DFT results

ThFe2Ge2 in I4/mmm, no. 139 was studied in DFT (r2SCAN), where its CIELAB chroma C*ab equals 5, its color coordinate L* equals 75.5, its CIELAB a* equals 2, its CIE b* equals 5, its lowest plasma energy ħω_p over all polarisations equals 1.56 eV and its middle principal plasma frequency normalised by the highest equals 0.82.